First-principles data

At the r2SCAN meta-GGA level, Ag2 Ca1 F8 Ge1 (P2/m) shows a mean Bader effective charge Q_B of Ag of 0.81 e, a mean Bader effective charge Q_B of Ca of 1.71 e, a mean Bader effective charge Q_B of Ge of 2.79 e and a mean Bader effective charge Q_B of F of -0.76 e. According to r2SCAN+rVV10, ZnGeAs2(110) on top of cubic CdS(110) has a work of separation W_sep of 1.29 J m-2, a shortest interfacial contact distance of 2.34 Å and an interfacial dipole shift of -0.01 eV. At the r2SCAN meta-GGA level, Fe5 Ir1 Ni6 (Immm) shows a Fe 3d PDOS at E_F (states/eV/Fe atom) of 0.56, a Ni 3d PDOS at E_F (states/eV/Ni atom) of 0.41 and an Ir 5d PDOS at E_F (states/eV/Ir atom) of 0.65. According to r2SCAN meta-GGA, Ag4 Ga3 Sr2 Zn1 (P-4m2) has a Sr 4d PDOS at E_F (states/eV/Sr atom) of 0.69, an Ag 4d PDOS at E_F (states/eV/Ag atom) of 0.078, a Zn 3d PDOS at E_F (states/eV/Zn atom) of 0.008, a Ga 4s PDOS at E_F (states/eV/Ga atom) of 0.052 and a Ga 4p PDOS at E_F (states/eV/Ga atom) of 0.85. According to r2SCAN meta-GGA, Cd2 I1 P1 (I-42d) has an average sound velocity v_m of 1.71 km/s, a fastest elastic wave speed in any crystal direction of 3.39 km/s, a speed of the slowest acoustic mode in its slowest direction of 1.18 km/s, a Z_ac (polycrystalline) of 15.8 MRayl and a Cahill minimum thermal conductivity κ_min at room temperature of 0.34 W/mK. At the r2SCAN+rVV10 level, S6 Sn1 Sr5 (C2/m) shows an energy above the hull (EAH) of 31 meV atom⁻¹, an atomisation energy per atom of 4.77 eV per atom, a D_calc of 3.86 g/cm^3 and a formation energy with SOC of -2.131 eV per atom. According to r2SCAN meta-GGA, Co1 Fe5 (C2/m) has an elastic shear modulus of 88.2 GPa, a modulus of elasticity in tension of 228 GPa, a Poisson's ratio ν of 0.29, a D_calc of 8.10 g/cm^3 and an elastic anisotropy index Aᵁ of 0.95. According to r2SCAN+rVV10, Ag1 Ba8 Pd3 (R-3m) has a bulk modulus K of 13 GPa. According to r2SCAN meta-GGA, C4 Pt1 Sc3 (Immm) has a worst-axis ρ_0λ of 82.1 ×10⁻¹⁶ Ω m². At the r2SCAN meta-GGA level, Co1 Rh1 Ta1 (P63/mmc) (remark: metallic, and in good metals electrons carry most of the heat) shows a B/G ratio of 2.44, a longitudinal sound velocity of 5.30 km/s, a S-wave velocity V_S of 2.73 km/s, a mean sound velocity v_m of 3.05 km/s, a Debye temperature of 379 K and a κ_L,min of 1.0 W/mK. According to r2SCAN meta-GGA, Hf2 N1 (P42/mnm) has a ħω_p (intraband, unscreened) of 4.28 eV, a smallest principal Drude plasma energy ħω_p of 3.34 eV, a lowest-energy plasmon of 18.15 eV, a solar energy absorption of an opaque layer of 49 %, a fraction of daylight transmitted by a 10-nm-thick film of 36 % and a hyperbolic window width of 0.00 eV. According to r2SCAN+U shifted to the HSE06 gap, Ba2 Dy1 O6 W1 (C2/m) (remark: 4f levels left out) has a computed excess of the optical onset over the energy gap of 1.72 eV, a direct optical absorption onset E_onset at 10 μm⁻¹ of 2.67 eV, an α at 589 nm (direct transitions only) of 0.23 per μm and a η_max of an ideal 0.5 μm thick solar cell (direct transitions only) of 7.2 %. At the GW (G₀W₀@r2SCAN) level, ordered Mg0.5Cd0.25Zn0.25S (P3m1) (-1.2% biaxial strain in the (0001) plane) shows a computed band-gap energy of 3.30 eV. According to r2SCAN meta-GGA, Ac1 O4 Rb1 Ti1 (P21/m) has an energy above the hull (EAH) of 96 meV atom⁻¹, an atomisation energy per atom of 6.02 eV per atom, a D_calc of 4.49 g/cm^3 and a formation energy with SOC of -3.117 eV per atom. At the r2SCAN+rVV10 level, a-Si21.3O54.7Li24 (remark: a learned potential made the glass; this method failed its lab check; its conductivities tend to be low) shows an Allen–Feldman κ at 600 K of 1.24 W/mK. At the HSE06+D3 level, Al1 In1 Te3 (P21/m) (+1.2% shear strain between [010] and [001]) shows a computed band-gap energy of 1.13 eV. At the HSE06 hybrid DFT level, the F6 Ra1 Sr2(100) surface (I4/mmm) (6.3 Å film) shows a mean nearest-neighbour distance of 2.505 Å, a film thickness (nucleus to nucleus) of 4.278 Å and a minimum interatomic distance of 2.407 Å. At the SCAN+rVV10 level, In3 Rh2 (P-3m1) (-1.6% uniaxial strain along [0001]) shows a mean atomic volume of 18.7 Å^3/atom. At the r2SCAN meta-GGA level, Sc5ZrCo4 (P4/mmm) shows a Drude plasma energy ħΩ_p of 2.71 eV, an RMS Fermi velocity of 3.16 ×10⁵ m/s, an interconnect figure of merit ρλ of 24.4 ×10⁻¹⁶ Ω m², a lowest Drude plasma frequency of 0.79 eV, a plasma frequency along the direction where it is highest of 3.27 eV and a figure of merit ρλ along the optimal transport axis of 16.9 ×10⁻¹⁶ Ω m². At the r2SCAN meta-GGA level, Au2 Ba3 Pt7 (R-3m) shows an average Bader volume of Ba of 22.2 Å^3, an average Bader volume of Pt of 20.7 Å^3 and an average Bader volume of Au of 19.3 Å^3. According to DFT (PBEsol), Al6 Pt1 Rh5 (Cmmm) has an electronic density of states near the Fermi level (within about 0.4 eV) of 0.315 states/eV per atom. At the r2SCAN+SOC level, Fe1 Ta1 Zr1 (Imma) shows a Fe orbital magnetic moment (spin quantization axis along b) of 0.046 μB. At the HSE06 hybrid DFT level, Bi on Ge's site next to S on Ge's site in diamond-cubic Ge (Fd-3m) (remark: a level of Bi_Ge–S_Ge(0) may be missing) shows a metastable charge-state transition level (+1/0) referenced to the VBM of 0.70 eV, a metastable charge-state transition level (+1/0) under the CBM of 0.05 eV, a metastable charge-state transition level (0/−1) referenced to the VBM of 0.68 eV and a metastable charge-state transition level (0/−1) under the CBM of 0.06 eV. At the r2SCAN meta-GGA level, Pt2 Sc1 Sn2 Zr1 (R3m) shows a Zr NQCC (absolute value) of 3.77 MHz and a highest nuclear quadrupole resonance frequency of zirconium of 1.13 MHz. At the r2SCAN+rVV10 level, C10H30N4NiO6 (P-1) shows a magnetisation μ_0M of 0.059 T. At the DFT (PBEsol) level, Al2 Cu1 Ir1 (Cmme) (at 3 GPa) shows a mean atomic volume of 13.1 Å^3/atom. At the r2SCAN with HSE06 band edges level, Li on Ca's site in Sr2CaWO6 (P21/c) shows a ZPL of the conduction-band-to-defect transition (initial charge state 0) of 3.44 eV, a relaxation energy E_rel (electron capture, initial charge 0) of 1.41 eV, an average phonon energy ⟨ħω⟩ for electron trapping at a defect of charge 0 of 47 meV, a lower bound on the HR factor for electron capture at charge 0 of 29.7, a classical nonradiative multiphonon (NMP) barrier for electron capture in charge state 0 of 0.74 eV and a photoluminescence peak energy for radiative recombination of a conduction-band electron with the defect in charge state 0 of 2.04 eV. According to r2SCAN meta-GGA, Rh1 Sn1 Y1 (P-62m) has a heat of formation of -0.95 eV per atom. At the r2SCAN meta-GGA level, Sr2SnGe (P21/m) shows a Sn 5s orbital occupancy per atom of 1.6, a normalized first moment of the occupied Sn 5s projected density of states about E_F of -7.47 eV, a Sn 5p orbital occupancy per atom of 3.5, a normalized first moment of the occupied Sn 5p projected density of states about E_F of -2.24 eV, a Ge 4s orbital occupancy per atom of 1.6 and a normalized first moment of the occupied Ge 4s projected density of states about E_F of -8.41 eV. At the r2SCAN meta-GGA level, As1 La2 Rh3 (R-3m) shows an elastic shear modulus of 20.8 GPa, a modulus of elasticity in tension of 59.2 GPa, a Poisson's ratio ν of 0.43, a D_calc of 9.70 g/cm^3, a bulk modulus (K) of 131 GPa and an elastic anisotropy index Aᵁ of 45. At the PBEsol on HSE06 bands level, electrons in luzonite Ga3AlAs4 (P-43m) shows a drift mobility at room temperature of 5800 cm2/V·s, a weighted mobility μ_w at room temperature of 160 cm2/V·s, a diffusion coefficient D at room temperature of 150 cm²/s, a transport relaxation time τ at room temperature of 320 fs, a percent of resistivity from LA and TA phonons (rounded to the nearest 5%) of 10 and a 300 K effective mass for conductivity calculations of 0.097 m_e. According to r2SCAN meta-GGA, Mo2 Re1 Si6 (I4/mmm) has an elastic shear modulus of 174 GPa and a modulus of elasticity in tension of 417 GPa.